Simulation summary

Hf2Ni2InBi [#122] by r2SCAN meta-GGA => u_rms of Hf along c at 298 K 0.066 Å, root mean square atomic displacement (Hf, ⊥ c, 298 K) 0.066 Å, u_rms of Ni along c at 298 K 0.069 Å, root mean square atomic displacement (Ni, ⊥ c, 298 K) 0.069 Å, u_rms of In along c at 298 K 0.067 Å, root mean square atomic displacement (In, ⊥ c, 298 K) 0.070 Å
PbGe [P63mc] by DFT (PBEsol) => DOS near E_F (about ±0.2 eV) 0.154 states/eV per atom
ordered La2Ge0.5Si0.5 [#59] by r2SCAN meta-GGA => mean atoms-in-molecules (AIM) basin volume for La 25.8 Å^3, mean atoms-in-molecules (AIM) basin volume for Ge 34.9 Å^3, mean atoms-in-molecules (AIM) basin volume for Si 32.4 Å^3
Mg6IrPd2 [#164] by r2SCAN meta-GGA => DOS at the Fermi level (SOC included) 0.34 per eV per atom
NaInP2O7 [#14] by r2SCAN meta-GGA => mean atoms-in-molecules (AIM) basin volume for Na 9.4 Å^3, mean atoms-in-molecules (AIM) basin volume for In 11.2 Å^3, mean atoms-in-molecules (AIM) basin volume for P 2.8 Å^3, mean atoms-in-molecules (AIM) basin volume for O 16.2 Å^3
PtCo3Al4 [#229] by HSE06 hybrid DFT (remark: doubtful) => volume 12.8 Å^3/atom
huntite-type YSc3(BO3)4, mobile holes (h⁺) by r2SCAN + spin-orbit coupling => thermopower at room temperature for a doping level of 1e+18 cm⁻³ 658 uV/K, thermopower at room temperature for a doping level of 1e+19 cm⁻³ 461 uV/K, thermopower at room temperature for a doping level of 1e+20 cm⁻³ 271 uV/K, thermopower at room temperature for a doping level of 1e+21 cm⁻³ 121 uV/K
SrAgIn [#44] by r2SCAN meta-GGA => unscreened Drude plasma frequency ħω_p 3.46 eV, lowest of the three principal unscreened plasma energies 2.53 eV, lowest volume plasmon energy E_p 9.87 eV, plasmonic FOM (−Re ε/Im ε) at 633 nm 0.35, α_s (opaque sample) 39 %, T_lum (film thickness 10 nm) 28 %
Ru2FeSn [Fm-3m] by r2SCAN meta-GGA => net magnetization 1.09 μB/atom [measured: saturation moment per atom = 0.825 μB (Heusler, 77 K, in a field of 7 kOe)]
SrPtGa2 [#63] by r2SCAN meta-GGA => DOS at the Fermi level (SOC included) 0.47 per eV per atom
RuPdAl2 [#123] by r2SCAN meta-GGA => shear modulus 105 GPa, Young's modulus (Y) 268 GPa, Poisson ratio (ν) 0.27, density 7.95 g/cc, bulk modulus 195 GPa, universal elastic anisotropy index 0.06
Sr2RhH7 [C2/c] by r2SCAN meta-GGA => energy offset between the first and second valence bands 0.18 eV
Zr3Al3C5 [#194], Au at infinite dilution by r2SCAN meta-GGA (remark: it replaces C) => solution energy E_sol at solute saturation 3.36 eV, volume change 16.4 Å³ per solute atom
quadruple perovskite CaCu3Mn4O12 [Im-3] by r2SCAN meta-GGA => bulk modulus K 232 GPa
thenardite-type cadmium orthosilicate by r2SCAN meta-GGA (remark: without LO-TO splitting) => highest-frequency Γ mode without LO–TO splitting 935 cm^-1
Ag2GeS3 [#14] by r2SCAN meta-GGA => conduction-band effective mass 0.22 m_0
Sr2Ca2P2S [I4/mmm] by DFT-LDA => frequency of the lowest Γ-point optical mode (negative values denote imaginary frequencies) -65.89 cm^-1
In2NpF4 [P-1] by r2SCAN+rVV10 => magnetization 0.001 T, spin polarization P at the Fermi energy -4 %
InAl2N2As [#8], substitutional carbon impurity at the nitrogen site (site 1 of 4), on 1 of 12 sublattice sites by vdW-DF2 => DOS near E_F (about ±0.4 eV) 0.069 states/eV per atom
TaMnFeAl [#216], (100) surface plane, terminated by MnFe over TaAl and, on the other side, terminated by TaAl over MnFe by r2SCAN meta-GGA => mean specific surface energy 2.29 J m⁻², average isotropic surface stress (positive = tensile) 3.2 N/m
ordered Hg0.25Zn0.75Se [#31], substitutional fluorine impurity at the selenium site, 4b (0.24, 0.66, 0.36) by r2SCAN+rVV10 with HSE06 band edges => 0–0 transition energy for electron capture starting from charge state 0 1.02 eV, Franck–Condon relaxation energy on electron trapping by the 0 charge state 1.13 eV, ⟨ħω⟩ (e⁻ capture, initial q = 0) 10 meV, lower bound on the Huang–Rhys factor S for electron capture in charge state 0 115.8, classical barrier for nonradiative electron capture in the 0 charge state 0.00 eV
ZrCuIn2 [#123] by HSE06 hybrid DFT => elastic stiffness c13 66.57 GPa, elastic stiffness c33 167.1 GPa, elastic stiffness c44 67.55 GPa, VRH Poisson's ratio 0.252, polycrystalline P-wave velocity 4.629 km/s, speed of sound (shear waves, polycrystal) 2.665 km/s
FeRh3Ni3 [I4mm] by DFT-LDA => formation energy 0.05 eV/atom
WSe2O [P4/mmm] by MN12-SX => calculated E_g 0.00 eV
SrMgCr(PO4)2 [P-1] by Boltzmann equation in r2SCAN+U (remark: without scattering by spins) => lattice thermal conductivity anisotropy κ_max/κ_min at room temperature (r2SCAN+U, BTE) 1.66, lattice thermal conductivity along the least conductive direction at room temperature (r2SCAN+U) 1.43 W/(m·K), average lattice thermal conductivity at room temperature from the Boltzmann transport equation with r2SCAN+U 1.90 W/(m·K)
sodium trithiophosphate [#36], (100) surface plane, terminated by Na over S by r2SCAN meta-GGA => displacement of surface sodium atoms away from the middle of the slab -0.27 Å
SiGe4C [P3m1] by HSEsol => frequency of the lowest Γ-point optical mode (negative values denote imaginary frequencies) 67.61 cm^-1
Cd3Mg3TeS3Se2 [Cm] by r2SCAN meta-GGA => formation energy -1.10 eV/atom
LaRhCuGaSn [#129] by r2SCAN meta-GGA => mean atoms-in-molecules (AIM) basin volume for La 22.5 Å^3, mean atoms-in-molecules (AIM) basin volume for Rh 22.4 Å^3, mean atoms-in-molecules (AIM) basin volume for Cu 16.8 Å^3, mean atoms-in-molecules (AIM) basin volume for Ga 15.5 Å^3, mean atoms-in-molecules (AIM) basin volume for Sn 24.6 Å^3
ScHfIr [#62] by r2SCAN meta-GGA => 450 nm reflectance 43 %, 550 nm reflectance 47 %, 633 nm reflectance 47 %, 650 nm reflectance 47 %
Al8SbAs7 [F-43m] by r2SCAN meta-GGA => max. polar LO freq. 389 cm^-1
K2PrCl5 [#62], calculated at 300 K by r2SCAN+rVV10 => κ_L,a 0.71 W/(m·K), κ_L along b 0.99 W/(m·K), c-axis lattice thermal conductivity 0.72 W/(m·K)